* orthorhombic CdAu2SnS4 (space group Pmma): r²SCAN net magnetic moment 0.00 μB/formula unit
* cubic MnPt2Sn (space group Fm-3m): GGA-PBEsol (remark: another spin order may be lower) magnetic moment 4.06 μB per formula unit
* tetragonal Al2TeO6 (space group P42/mnm): r²SCAN net moment 0.00 μB/formula unit
* orthorhombic BeInPO4 (space group Pna21): r²SCAN+rVV10 net magnetisation per formula unit 0.00 μ_B